Calculations on tetragonal CaLaPd5Ge2 (calcium lanthanum palladium germanide) [P4/mmm] with DFT-r2SCAN yield a wavelength of the dip in R(λ) of 690 nm and a reflectivity at the dip wavelength of 50 %.
With DFT-r2SCAN, we obtain for tetragonal Y-Ir-Ga compound YIrGa5 [P4/mmm] a wavelength of the dip in R(λ) of 410 nm and a reflectivity at the dip wavelength of 49 %.
With r²SCAN+rVV10, we obtain for monoclinic As2 Te6 Ti1 [C2/m] a wavelength of the dip in R(λ) of 610 nm and a reflectivity at the dip wavelength of 46 %.
With DFT-r2SCAN, we obtain for tetragonal Mg-Ag-In compound MgAg9In2 [P4/mmm] a wavelength of the dip in R(λ) of 460 nm and a reflectivity at the dip wavelength of 58 %.
With DFT-r2SCAN, we obtain for tetragonal Mg-Zr-Zn compound MgZrZn2 [P4/mmm] a wavelength of the dip in R(λ) of 710 nm and a reflectivity at the dip wavelength of 45 %.
With DFT-r2SCAN, we obtain for tetragonal Hf-Pt-Al compound Hf4PtAl [I422] a wavelength of the dip in R(λ) of 450 nm and a reflectivity at the dip wavelength of 49 %.
Calculations on orthorhombic C1 Ge2 La3 Y1 [Immm] with DFT-r2SCAN yield a wavelength of the dip in R(λ) of 420 nm and a reflectivity at the dip wavelength of 38 %.
Calculations on Hf2AuSb3 [P-4m2] with DFT-r2SCAN yield a wavelength of the dip in R(λ) of 520 nm and a reflectivity at the dip wavelength of 40 %.
Calculations on tetragonal Mn-Ta-Ga compound Mn2TaGa [P4/mmm] with DFT-r2SCAN yield a wavelength of the dip in R(λ) of 630 nm and a reflectivity at the dip wavelength of 49 %.
Calculations on TiCu2Zn [P4/mmm] with DFT-r2SCAN yield a wavelength of the dip in R(λ) of 570 nm and a reflectivity at the dip wavelength of 41 %.
Calculations on hexagonal Mg-Pt-Ga-Al compound Mg4Pt2GaAl [P-6m2] with DFT-r2SCAN yield a wavelength of the dip in R(λ) of 650 nm and a reflectivity at the dip wavelength of 51 %.
With DFT-r2SCAN, we obtain for rhombohedral NaEuS2 (sodium europium sulfide) [R-3m] a wavelength of the dip in R(λ) of 560 nm and a reflectivity at the dip wavelength of 9 %.